Calculated properties

With GGA-PBEsol, we obtain for L12 LaSn3 in Pm-3m (remark: without LO-TO splitting) a highest optical phonon frequency at Γ of 148 cm⁻¹. With GGA-PBEsol, we obtain for Al₅As₄Sb in I4̄m2 (uniaxial strain ∥ [001]: +1%) a frequency of the lowest Γ-point optical mode (negative values denote imaginary frequencies) of 56.88 cm⁻¹, a κ_l,avg (300 K) of 32.56 W/m·K, a 300 K lattice thermal conductivity (LTC) transverse to the c axis of 38.33 W/m·K and an average lattice thermal conductivity of the isotopically pure crystal at room temperature of 32.79 W/m·K. With r²SCAN, we obtain for a neutral Br vacancy in a sheet of ScOBr (24-atom cell) (remark: doubtful) an E_vac − E_CBM of 3.76 eV. With r²SCAN, we obtain for HfCrC in P6̄2m a Hf-5d N(E_F) per eV per Hf atom of 0.22, a Cr-3d N(E_F) per eV per Cr atom of 0.51 and a C-2p N(E_F) per eV per C atom of 0.051. With r2SCAN's bands fitted to HSE06's (with spin-orbit coupling), we obtain for Sn₃Ge in Pmn2₁ (temperature: 300, bands: hse06, doping: 18) a band gap (+) or band overlap (−) of the band structure used, in HSE06 with SOC of 0.06 eV. With r2SCAN+U, we obtain for CrVO4-type TiPO₄ a m_h* (∥ a) of 2.8 m_0 and a hole effective mass along c of 3.6 m_0. With r²SCAN, we obtain for PrTa₂N₄ in Cmcm a ρ_calc of 10.76 g/cm^3, a signed distance to the hull of all other phases (positive above) of -13 meV/atom and an electronic DOS g(E_F) of 0.19 per eV per atom. Calculations on Ag₂InBSe₄ in I4̄ with r²SCAN yield a highest phonon frequency ω_max of 559 cm⁻¹, an ω_LO,max at Γ of 543 cm⁻¹, a phonon band center of 176 cm⁻¹, a Debye characteristic temperature from the first moment of the phonon spectrum of 338 K, a max. phononic bandgap width of 266 cm⁻¹ and a vibrational energy at 0 K of 32.7 meV/atom. With r²SCAN, we obtain for YRh₃B₂ in P6/mmm an average vibrational frequency of the yttrium atoms of 131 cm⁻¹, an average vibrational frequency of the rhodium atoms of 163 cm⁻¹ and an average vibrational frequency of the boron atoms of 431 cm⁻¹. With r2SCAN+rVV10, we obtain for RbTlIn₂Br₄ in P2/m a splitting of the top two valence bands of 0.56 eV. Calculations on NiAuBi₃ in P2₁/m with SG4 yield a mean atomic volume of 23.8 Å^3/atom. Calculations on Nb₄SnC₂Te in P6̄m2 with r²SCAN yield a calculated electronic band gap E_g with SOC included of 0.00 eV. With r2SCAN with HSE06 band edges, we obtain for a Ti interstitial in TiSn₉O₂₀ in C2/m (at the chemical potential limit most favorable to the defect) (remark: further charges may be stable) a defect formation energy of the +4 charge state for E_F at the valence band edge of -6.97 eV and a defect formation energy of the +3 charge state for E_F at the valence band edge of -4.61 eV. With r2SCAN+U, we obtain for NiTeO4 in P-421m a bulk modulus K of 178 GPa. Calculations on filled skutterudite LaRu₄As₁₂ with r²SCAN yield a shortest Ru–As bond length of 2.46 Å and a shortest La–As bond length of 3.26 Å. With r²SCAN, we obtain for GdYSb₂ in R3̄m (in the unit cell of GdYAs₂) a calculated electronic band gap of 0.00 eV. Calculations on Cs₃ZnF₅ in I4/mcm with r²SCAN yield an ab-plane hole mass of 2.0 m_0. With r²SCAN, we obtain for LiAc₂NbO₆ in P2₁/c a splitting of the top two valence bands of 0.00 eV. Calculations on La₂Ni₂Zn in P4/mbm with r²SCAN yield an E_form of -0.30 eV atom⁻¹. Calculations on Y₃Ru in Cmcm with r²SCAN yield a reflectance dip wavelength of 560 nm and a reflectance at the dip of 51 %. Calculations on V5TcSi2 in P-4m2 with r²SCAN yield a ratio of absorption cross-section to particle volume for a small sphere suspended in water at wavelengths of 400 to 700 nm of 8.9 μm²/μm³ and a ratio of absorption cross-section to particle volume for a small sphere suspended in water at wavelengths of 700 to 1350 nm of 3.2 μm²/μm³. Calculations on Cs₂RbMg₃H₉ in R3̄m with GGA-PBEsol yield a calculated electronic band gap of 2.68 eV. With r²SCAN, we obtain for RhAg2Zn4 in I4/mmm a resistivity ρ at 300 K of 21.0 μΩ·cm. With r²SCAN, we obtain for Zr₅Pd in Cmmm a ratio of absorption cross-section to particle volume for a small sphere suspended in water at wavelengths of 400 to 700 nm of 16 μm²/μm³ and a ratio of absorption cross-section to particle volume for a small sphere suspended in water at wavelengths of 700 to 1350 nm of 4.0 μm²/μm³. Calculations on HfZrCu₃ in Cmcm with r²SCAN yield a ħω_p of 3.22 eV, a √⟨v_F²⟩ of 3.13 ×10⁵ m/s, a resistivity–mean free path product (ρλ) of 16.1 ×10⁻¹⁶ Ω m², a min. plasma freq. of 2.22 eV, a highest plasma frequency ω_p in any direction of 3.94 eV and a resistivity × MFP along the best axis of 10.8 ×10⁻¹⁶ Ω m². Calculations on Ru₃PtGa₄ in Pmmm with r²SCAN yield an interband part of Im ε(ω) at a photon energy of 0.5 eV of 56, an interband part of Im ε(ω) at a photon energy of 0.75 eV of 33, an interband part of Im ε(ω) at a photon energy of 1 eV of 16, an interband part of Im ε(ω) at a photon energy of 1.25 eV of 10, an interband part of Im ε(ω) at a photon energy of 1.5 eV of 9.6 and an interband part of Im ε(ω) at a photon energy of 2 eV of 14. With r²SCAN, we obtain for LaYPt10 in Pmmm an E_form of -0.78 eV atom⁻¹. Calculations on MgTe₂O₅ (010) contacted by TiGa₃ (101) with r2SCAN+rVV10 with HSE06 band edges (remark: this method failed a lab check: a barrier's change between two metals on one substrate) yield a barrier height Φ_Bn of 1.47 eV and a barrier height Φ_Bp of 1.81 eV. With r²SCAN, we obtain for a neutral Al vacancy in Al11O15N in P1 (site 1a at 0.76 0.75 0.74, Al-rich) a formation energy before geometry optimization of 12.09 eV and a ΔM_net of 1 μB. Calculations on In₂IrO₆ in Pnnm with r²SCAN yield an average iridium spin moment with its induced spin polarisation included of 2.7 μB. With r2SCAN+U, we obtain for Co₂As₂O₇ in P1̄ a 2p-projected electron count per O site in the occupied bands of 5.0 and a VBM-referenced center of mass of the occupied O 2p partial DOS of -3.67 eV. With r²SCAN, we obtain for HgIn₂S₄ thiospinel an E_form of -0.64 eV atom⁻¹.